First-principles data

## barium bismuth oxide (Ba₃Bi₂O₆) in P1̄
r2SCAN results
hole Frohlich coupling: 8.54
mean longitudinal polar phonon: 33 meV

## yttrium bismuth selenide (YBiSe₃) in P2₁/m
r2SCAN+rVV10 and r2SCAN results
hole Frohlich coupling: 1.88
hole polaron binding: 40 meV

## calcium bismuth oxide (CaBiO₃) in R3
r2SCAN results
hole Frohlich coupling: 4.39
hole polaron binding: 261 meV
mean longitudinal polar phonon: 56 meV

## bismuth titanium oxide (Bi₄Ti₃O₁₂) in Cc
r2SCAN results
hole Frohlich coupling: 5.22
hole polaron binding: 309 meV
mean longitudinal polar phonon: 56 meV

## BeGeAsP in I212121
r2SCAN results
hole Frohlich coupling: 0.104
hole polaron binding: 4.5 meV
mean longitudinal polar phonon: 43 meV

## WMoS4 in P-6m2
r2SCAN+rVV10 and r2SCAN results
hole Frohlich coupling: 0.007
hole polaron binding: 0.31 meV
hole polaron mass: 0.71 m_e
mean longitudinal polar phonon: 47 meV

## BiTa7O19 in P6322
r2SCAN results
hole Frohlich coupling: 4.09
hole polaron binding: 337 meV
mean longitudinal polar phonon: 77 meV

## Li2ZnGeS4 in Pc
r2SCAN results
hole Frohlich coupling: 1.53
hole polaron binding: 72 meV
mean longitudinal polar phonon: 46 meV

## Ge₂SeS in P2₁/m
r2SCAN+rVV10 and r2SCAN results
hole Frohlich coupling: 0.719
hole polaron binding: 22 meV
hole polaron mass: 1.1 m_e
mean longitudinal polar phonon: 31 meV

## α-NdB₃O₆
r2SCAN results
hole Frohlich coupling: 4.73
hole polaron binding: 366 meV
mean longitudinal polar phonon: 73 meV

## Na6P4O10·4H2O in P-1
r2SCAN results
hole Frohlich coupling: 10.9
mean longitudinal polar phonon: 52 meV

## CuBSeS in I2₁2₁2₁
r2SCAN results
hole Frohlich coupling: 0.226
hole polaron binding: 13 meV
mean longitudinal polar phonon: 56 meV

## chalcopyrite BeSiAs2 in I-42d
r2SCAN results
hole Frohlich coupling: 0.105
hole polaron binding: 5.6 meV
hole polaron mass: 0.38 m_e
mean longitudinal polar phonon: 53 meV